crystal, space group, theory, unit cell volume [Å³], number of atoms in the cell
C40 TiSi2, P6222, r2SCAN, 125.8, 9